First-principles data

Task: estimate the r2SCAN+rVV10 result for Cu4AuPO4 [I4/m, tetragonal].
Answer: volumetric mass density 6.34 g/cm^3, energy above the lowest-energy combination of other phases 418 meV/atom, cohesive energy of the solid 4.23 eV per atom and electronic DOS g(EF) 0.44 per eV per atom

Task: estimate the r2SCAN+U result for MgTi3O4 [P-1, triclinic].
Answer: volumetric mass density 4.50 g/cm^3 and energy above the lowest-energy combination of other phases 42 meV/atom

Task: estimate the DFT-r2SCAN result for InWN3 [R3m, rhombohedral].
Answer: volumetric mass density 9.09 g/cm^3, energy above the lowest-energy combination of other phases 308 meV/atom, cohesive energy of the solid 4.96 eV per atom and electronic DOS g(EF) 0.45 per eV per atom

Q: What does r2SCAN+U give for Cu3CdTc4O12 [Im-3, cubic]?
A: The volumetric mass density is 6.99 g/cm^3 and the energy above the lowest-energy combination of other phases is 6 meV/atom.

Q: What does DFT-r2SCAN give for Ba2TaW3N9 [P6_3/m, hexagonal]?
A: The volumetric mass density is 7.56 g/cm^3 and the cohesive energy of the solid is 6.13 eV per atom.

Q: What does DFT-r2SCAN give for Ti6AlSb [Pm-3]?
A: The volumetric mass density is 5.14 g/cm^3, the energy above the lowest-energy combination of other phases is 27 meV/atom, the cohesive energy of the solid is 4.62 eV per atom and the electronic DOS g(EF) is 0.66 per eV per atom.

In experiments on GeS (Pnma), the cohesive energy is 715 kJ/mol (heats of formation). In experiments on GeS (amorphous), the density is 3.31 g/cm³ (freshly precipitated powder).
Task: estimate the r2SCAN+rVV10 result for GeS [Cmcm, orthorhombic].
Answer: volumetric mass density 3.63 g/cm^3, energy above the lowest-energy combination of other phases 28 meV/atom, cohesive energy of the solid 3.84 eV per atom and electronic DOS g(EF) 0.01 per eV per atom

Task: estimate the DFT-r2SCAN result for TiMn20Si7 [R-3].
Answer: volumetric mass density 7.02 g/cm^3, energy above the lowest-energy combination of other phases 68 meV/atom, cohesive energy of the solid 3.89 eV per atom and electronic DOS g(EF) 0.38 per eV per atom

Q: What does DFT-r2SCAN give for SrCu2Sn2Bi4 [P1, triclinic]?
A: The volumetric mass density is 7.92 g/cm^3, the energy above the lowest-energy combination of other phases is 41 meV/atom, the cohesive energy of the solid is 3.00 eV per atom and the electronic DOS g(EF) is 0.19 per eV per atom.

Q: What does DFT-r2SCAN give for KAu5Ga8 [P-3m1]?
A: The volumetric mass density is 8.79 g/cm^3, the energy above the lowest-energy combination of other phases is 50 meV/atom, the cohesive energy of the solid is 3.13 eV per atom and the electronic DOS g(EF) is 0.26 per eV per atom.

Task: estimate the r2SCAN+rVV10 result for NaBiCl4 [P2_12_12, orthorhombic].
Answer: volumetric mass density 3.73 g/cm^3, energy above the lowest-energy combination of other phases -1 meV/atom and cohesive energy of the solid 3.01 eV per atom

Task: estimate the DFT-r2SCAN result for Rb7Hf2Re3O12(BO3)4 [P3].
Answer: volumetric mass density 4.75 g/cm^3, energy above the lowest-energy combination of other phases 66 meV/atom and cohesive energy of the solid 5.76 eV per atom

Q: What does DFT-r2SCAN give for Hf4MoSi3 [I4/mcm]?
A: The volumetric mass density is 10.80 g/cm^3, the mean NN distance is 2.660 Å, the cell parameter a is 10.29 Å, the c lattice constant is 5.188 Å and the mean Hf-site bond distance (CN = 15) is 3.066 Å.

Task: estimate the DFT-r2SCAN result for K14(Se3)(PO4)4 [P1, triclinic].
Answer: volumetric mass density 2.79 g/cm^3 and cohesive energy of the solid 4.28 eV per atom

Q: What does DFT-r2SCAN give for NiB3 [P-1, triclinic]?
A: The volumetric mass density is 4.89 g/cm^3, the energy above the lowest-energy combination of other phases is 92 meV/atom, the cohesive energy of the solid is 5.84 eV per atom and the electronic DOS g(EF) is 0.24 per eV per atom.

Q: What does r2SCAN+rVV10 give for K5InSe4 [P21/c]?
A: The volumetric mass density is 3.12 g/cm^3, the energy above the lowest-energy combination of other phases is 28 meV/atom and the cohesive energy of the solid is 3.06 eV per atom.

Q: What does DFT-r2SCAN give for WAlB [Cmcm, orthorhombic]?
A: The volumetric mass density is 10.64 g/cm^3, the energy above the lowest-energy combination of other phases is -20 meV/atom, the cohesive energy of the solid is 6.24 eV per atom and the electronic DOS g(EF) is 0.19 per eV per atom.

Task: estimate the DFT-r2SCAN result for Ni10Pd5In5N3 [P4/mmm, tetragonal].
Answer: volumetric mass density 9.80 g/cm^3, energy above the lowest-energy combination of other phases 42 meV/atom, cohesive energy of the solid 4.28 eV per atom and electronic DOS g(EF) 0.50 per eV per atom

Task: estimate the r2SCAN+rVV10 result for glassy Al2O3-La2O3 (35 mol% La2O3, balance Al2O3) (remark: a learned potential made the glass).
Answer: gravimetric density 4.607 g/cm^3, E 110.510 GPa, mean coordination of the cations 5.404, average nearest-neighbor bond length 2.143 Å and formation energy per atom -3.444 eV per atom

Q: What does DFT-r2SCAN give for K5Na2Mg7H8F13 [P-4m2, tetragonal]?
A: The volumetric mass density is 2.56 g/cm^3, the energy above the lowest-energy combination of other phases is 29 meV/atom and the cohesive energy of the solid is 3.69 eV per atom.

Q: What does r2SCAN+rVV10 give for glassy SnO2-SiO2-In2O3 (32.3 mol% SiO2 and 7.5 mol% In2O3, balance SnO2) (remark: a learned potential made the glass)?
A: The specific mass is 5.27 g/cm^3.

Q: What does r2SCAN+rVV10 give for Cu4WSe5 [Cm, monoclinic]?
A: The volumetric mass density is 6.65 g/cm^3, the energy above the lowest-energy combination of other phases is 40 meV/atom, the cohesive energy of the solid is 4.12 eV per atom and the electronic DOS g(EF) is 0.19 per eV per atom.

Task: estimate the DFT-r2SCAN result for MgZrN2 [I4_1/amd, tetragonal].
Answer: volumetric mass density 5.21 g/cm^3, energy above the lowest-energy combination of other phases -112 meV/atom and cohesive energy of the solid 5.85 eV per atom

Task: estimate the DFT-PBEsol result for BaAu2Sn2 [P2_1/m, monoclinic].
Answer: volumetric mass density 9.998 g/cm^3, mean NN distance 2.888 Å, cell parameter a 4.837 Å, b-axis length 4.764 Å, c lattice constant 11.08 Å and β (conventional cell) 91.31 deg

Task: estimate the DFT-r2SCAN result for SrZn2O3 [Immm, orthorhombic].
Answer: volumetric mass density 5.99 g/cm^3, energy above the lowest-energy combination of other phases 33 meV/atom and cohesive energy of the solid 4.27 eV per atom

Task: estimate the DFT-r2SCAN result for CaIn2Cl4 [Pbam].
Answer: volumetric mass density 3.16 g/cm^3, energy above the lowest-energy combination of other phases 4 meV/atom and cohesive energy of the solid 3.45 eV per atom

Q: What does r2SCAN+rVV10 give for K2Na4Ba3O6 [P-3m1, trigonal]?
A: The volumetric mass density is 4.15 g/cm^3, the energy above the lowest-energy combination of other phases is 25 meV/atom and the cohesive energy of the solid is 3.91 eV per atom.

Q: What does DFT-r2SCAN give for Sc2Co3Ga [P6_3/mmc, hexagonal]?
A: The volumetric mass density is 6.41 g/cm^3.

Task: estimate the DFT-HSE06 result for BaCaO2 [P4/mmm, tetragonal].
Answer: volumetric mass density 4.842 g/cm^3, mean NN distance 2.611 Å, Ba–neighbour distance averaged over the 6 closest atoms 2.618 Å and Ca–neighbour distance averaged over the 6 closest atoms 2.618 Å

Task: estimate the DFT-PBEsol result for VRuFe2 [P4/mmm, tetragonal].
Answer: volumetric mass density 9.377 g/cm^3, mean NN distance 2.528 Å, cell parameter a 3.575 Å, c lattice constant 3.654 Å and mean Fe-site bond distance (CN = 12) 2.547 Å

Q: What does a learned potential give for amorphous Ge31As9Se60?
A: The specific mass is 4.189 g/cm^3, the number density is 32.918 atoms/nm³ and the mean number of nearest neighbours per atom is 2.719.

Q: What does r2SCAN+U give for Ca8La8Co7InNb8O48 [P1]?
A: The volumetric mass density is 5.75 g/cm^3 and the energy above the lowest-energy combination of other phases is 17 meV/atom.